orthorhombic-I HfO2 in Pbca / r²SCAN / mean linear expansion coefficient α at 1000 K 7.3 ×10⁻⁶ K⁻¹ / mean linear expansion coefficient α at 1300 K 7.4 ×10⁻⁶ K⁻¹